compound & space group & theory & conventional cell volume [Å³] & number of formula units Z \\
\hline
monoclinic Se5 Te1 & C2 & LDA & 291.8 & 2 \\